{"formula": "NbON", "sg": "P1", "xc": "r²SCAN", "elastic stiffness C24 [GPa]": -1.5, "elastic stiffness C25 [GPa]": -2.8, "elastic stiffness C26 [GPa]": 25.8, "elastic stiffness C34 [GPa]": -5.1, "elastic stiffness C35 [GPa]": -2.2, "elastic stiffness C36 [GPa]": 4.5}
{"formula": "Nb2PdSn", "sg": "P2_1/m", "xc": "r²SCAN", "elastic stiffness C11 [GPa]": 226, "elastic stiffness C12 [GPa]": 128, "elastic stiffness C13 [GPa]": 101, "elastic stiffness C22 [GPa]": 197, "elastic stiffness C23 [GPa]": 95.5, "elastic stiffness C33 [GPa]": 239}
{"formula": "Mg3FeO4", "sg": "P2_1/m", "xc": "r²SCAN+U", "elastic stiffness C11 [GPa]": 334, "elastic stiffness C12 [GPa]": 87.0, "elastic stiffness C13 [GPa]": 81.5, "elastic stiffness C22 [GPa]": 289, "elastic stiffness C23 [GPa]": 86.3, "elastic stiffness C33 [GPa]": 349}
{"formula": "CaNiRhGa2", "sg": "I-4m2", "xc": "r²SCAN", "elastic stiffness C11 [GPa]": 136, "elastic stiffness C12 [GPa]": 72.8, "elastic stiffness C13 [GPa]": 73.5, "elastic stiffness C33 [GPa]": 137, "elastic stiffness C44 [GPa]": 44.3, "elastic stiffness C66 [GPa]": 62.3}
{"formula": "C8H7ClFNO", "sg": "Cc", "xc": "r²SCAN+rVV10", "elastic stiffness C46 [GPa]": 0.4}
{"formula": "MnTa2S5", "sg": "Cmcm", "xc": "r²SCAN+rVV10", "remark": "elastically unstable", "elastic stiffness C44 [GPa]": -2.1, "elastic stiffness C55 [GPa]": 43.9, "elastic stiffness C66 [GPa]": 14.2}
{"formula": "CaSc5Pt6", "sg": "Cmmm", "xc": "r²SCAN", "elastic stiffness C44 [GPa]": 34.2, "elastic stiffness C55 [GPa]": 53.4, "elastic stiffness C66 [GPa]": 31.6}
{"formula": "Ta9NbO25", "sg": "I-4", "xc": "r²SCAN", "elastic stiffness C11 [GPa]": 303, "elastic stiffness C12 [GPa]": 95.6, "elastic stiffness C13 [GPa]": 124, "elastic stiffness C33 [GPa]": 377, "elastic stiffness C44 [GPa]": 52.4, "elastic stiffness C66 [GPa]": 107}
{"formula": "Ca6AgIn", "sg": "I4/mmm", "xc": "r²SCAN", "elastic stiffness C11 [GPa]": 43.3, "elastic stiffness C12 [GPa]": 12.5, "elastic stiffness C13 [GPa]": 19.1, "elastic stiffness C33 [GPa]": 30.7, "elastic stiffness C44 [GPa]": 20.1, "elastic stiffness C66 [GPa]": 14.7}
{"formula": "Mg3Si2", "sg": "C2/c", "xc": "r²SCAN", "elastic stiffness C11 [GPa]": 56.1, "elastic stiffness C12 [GPa]": 28.5, "elastic stiffness C13 [GPa]": 56.9, "elastic stiffness C22 [GPa]": 121, "elastic stiffness C23 [GPa]": 43.7, "elastic stiffness C33 [GPa]": 126}
{"formula": "Ca2Ni2Cu", "sg": "Immm", "xc": "r²SCAN", "elastic stiffness C44 [GPa]": 26.6, "elastic stiffness C55 [GPa]": 23.6, "elastic stiffness C66 [GPa]": 51.1}
{"formula": "CaNiIrSi2", "sg": "I-4m2", "xc": "r²SCAN", "elastic stiffness C11 [GPa]": 218, "elastic stiffness C12 [GPa]": 65.8, "elastic stiffness C13 [GPa]": 92.9, "elastic stiffness C33 [GPa]": 207, "elastic stiffness C44 [GPa]": 87.9, "elastic stiffness C66 [GPa]": 68.4}